| Formula | Symmetry | Method | Result |
|---|---|---|---|
| defect chalcopyrite CdGa2S4 | I-4 | r²SCAN | unit-cell volume 319.6 Å³; number of formula units Z 2 |
| O1 Sc3 Zr1 | P4/mmm | r²SCAN | unit-cell volume (Z = 1) 94.45 Å³ |
| SeO2 | P42/mbc | r2SCAN+D3(BJ) | unit-cell volume (24 atoms) 352.0 Å³ |
| Al1 O3 Sn1 | P-31m | PET-MAD-S 1.6 (machine-learned potential) | unit-cell volume (10 atoms) 139.2 Å³ |
| Ge1 Si7 | R3 | r²SCAN | unit-cell volume (hexagonal axes) 446.6 Å³; number of formula units Z 3 |
| Al1 Ge1 Ta1 | Fdd2 | r²SCAN | unit-cell volume 385.0 Å³; number of formula units Z 8; volume per atom 16.04 Å³ |
| Cu1 Pb2 Zr6 | P-62m | r²SCAN | unit-cell volume 201.1 Å³; number of atoms in the cell 9 |
| β-Mg2Si | - | PET-OMAD-S (machine-learned potential) | unit-cell volume 252.7 Å³; number of atoms in the cell 12 |
| Ge1 Mg1 O3 | C2/m | GGA-PBEsol | unit-cell volume (Z = 4) 220.1 Å³ |
| scheelite-type ZrSiO4 | - | PBE0 | unit-cell volume (Z = 4) 234.5 Å³; volume per atom 9.770 Å³ |
| Al2 C1 N1 Sc4 | P-3m1 | PET-MAD-S 1.6 (machine-learned potential) | unit-cell volume 134.2 Å³; number of atoms in the cell 8; volume per atom 16.78 Å³ |
| La1 Pd2 Te2 | Pnma | r²SCAN | unit-cell volume 495.0 Å³; number of atoms in the cell 20 |